Cs2CoO3 (Cmce) by r2SCAN+U → highest magnetic moment on any atom 2.84 μ_B, magnetic polarization J 0.00 T, energy advantage of parallel spin alignment over the best alternative arrangement -243 meV per magnetic atom